Calculated properties

At the r2SCAN+rVV10 level, a CrO2 (100)/Pb2O3 (10-1) junction shows a shortest interatomic distance across the interface of 1.71 Å and an interface dipole Δ of 1.22 eV. According to DFT-r2SCAN, Ta4CuSi (space group I422) has a bare conduction-electron plasma energy E_p of 3.45 eV, a minimum unscreened ħω_p over polarizations of 2.78 eV, a lowest bulk plasmon energy of 20.62 eV, a solar absorptance α_s (opaque) of 44 %, a visible light transmittance of a 10 nm film of 22 % and a width of the hyperbolic region of 0.00 eV.